compound & symmetry & functional & remark & magnetic moment [μB per formula unit] \\
\hline
RbNaPd4P4 & Amm2 & r²SCAN & - & 0.00 \\
TiCu3Si3 & P4/nmm, No. 129 & r²SCAN & - & 0.00 \\
ZrMoSe4 & C2/m, No. 12 & r2SCAN+SOC & another spin order may be lower & 2.02 \\
Mo3Os2SiC & Fd-3m & GGA-PBEsol & - & 0.00 \\
Mn2Fe5Ni & P4mm, No. 99 & rev-vdW-DF2 & another spin order may be lower & 14.58 \\
L10 iron platinum & P4/mmm, No. 123 & r²SCAN & - & 3.6 \\
BaCo3O4 & Pmm2, No. 25 & r2SCAN+U & - & 0.00 \\
Mn3Pd2PtNi6 & C2/m, No. 12 & HSE03 & doubtful: the cell isn't fully relaxed; another spin order may be lower & 18.37 \\
Ba2Sr2BeO5 & P212121 & r²SCAN & - & 0.00 \\
Pr4O4Se3 & Amm2, No. 38 & r²SCAN & 4f moments left out & 0.00 \\
URuSb2 & P4/nmm & PBEsol+SOC & doubtful; other calculations of this phase find no net moment & 0.52 \\
CoGe2TeO6 & Fm-3m, No. 225 & revTPSS & another spin order may be lower & 3.01 \\